Computed values

Crystal; Symmetry; System; Functional; Remark; Result
LaTiTe3; #12; -; r²SCAN+rVV10; -; "resistivity times mean free path along worst axis 271 ×10⁻¹⁶ Ω m²; spin polarisation of current 66 %"
MnGe2Se4; R-3m; -; r²SCAN+rVV10; -; net magnetic moment 0.0 μB/atom
C10H13BrO2; #4; -; r²SCAN+rVV10; -; "hole mass (along b) 8.4 m_e; hole mass (at 13° from c) 17 m_e; hole mass (at 13° from the normal to the bc plane) 23 m_e"
Gd2W3O12; #60; -; HSE06, on the structure from r²SCAN, of the electrons alone, at long wavelengths; -; "birefringence 0.019; refractive index 1.609"
Cu(111)–CuAlO2(01−12) interface; -; -; r²SCAN+rVV10; this method failed a lab check: a work of adhesion's change between two substrates; "work of separation 1.11 J/m²; work of adhesion (at most twice the metal's surface energy) 1.11 J/m²; contact angle 114 degrees"
CaRhAg; #74; -; DFT-r2SCAN; -; "interband ε2 (0.5 eV) 63; interband ε2 (0.75 eV) 41; interband ε2 (1 eV) 33; interband ε2 (1.25 eV) 27; interband ε2 (1.5 eV) 21; interband ε2 (2 eV) 17"
Ca5Ag2Sn; #140; -; DFT-r2SCAN; -; "states at the Fermi level per eV per atom of its element (Ca 3d) 0.35; states at the Fermi level per eV per atom of its element (Ag 4d) 0.019; states at the Fermi level per eV per atom of its element (Sn 5s) 0.020; states at the Fermi level per eV per atom of its element (Sn 5p) 0.51"
TaSnSe2; #194; (11-20)-oriented surface, 8.5 Å film; DFT-HSE06; -; work function 4.3 eV
In5SnSb3Te; #1; -; the study of doping limits (r²SCAN+rVV10, against HSE06's band edges); -; "n-type doping limit below the conduction-band bottom -0.20 eV; p-type doping limit above the valence-band top 0.21 eV"
ordered K1.5Rb0.5GeAs2; #8; -; DFT-r2SCAN; -; formation energy -0.5 eV/atom
MgTeO4; #60; -; G0W0 from r²SCAN (with r²SCAN's spin-orbit coupling added); -; "theoretical least direct gap by G0W0 with spin-orbit coupling 5.00 eV; theoretical excess of the least direct gap over the band gap by G0W0 with spin-orbit coupling 0.04 eV"
Cs3Na2CuAs2; #194; -; r²SCAN+rVV10; -; "nearest neighbours (Cu–As) 2.31 Å; nearest neighbours (Cs–Cu) 3.21 Å; nearest neighbours (Na–As) 3.23 Å; nearest neighbours (Cs–As) 3.65 Å"
FeAs2O4; #135; -; r²SCAN+U shifted to the HSE06 gap; -; "onset of direct absorption at 1 per μm 3.33 eV; theoretical onset above band gap 0.50 eV; onset of direct absorption at 10 per μm 4.54 eV; direct absorption at 589 nm 0.00 per μm; efficiency of an ideal solar cell 0.5 μm thick by direct absorption 3.3 %"
LaFeAl2O6; R3; neutral Fe-on-Al antisite (site 2 of 2), 40-atom cell; r²SCAN+rVV10; not the ground state; "net spin moment of the cell 25 μB; largest spin moment on one atom 4.016 μB"
film of orthorhombic FeSe2(001) on orthorhombic BaPdS2(110); -; -; r²SCAN+rVV10; -; "work of separation 0.60 J/m²; shortest distance across 2.21 Å; interface dipole 1.78 eV"
ZrTaNi2Ge4; #99; -; DFT (LDA); doubtful: it includes the strain energy of another functional's geometry; formation energy -0.5 eV/atom